First-principles data

U2SbO2 (space group I4/mmm); DFT-r2SCAN; magnitude of the O quadrupole coupling constant: 0.293 MHz; highest NQR transition frequency for O: 0.088 MHz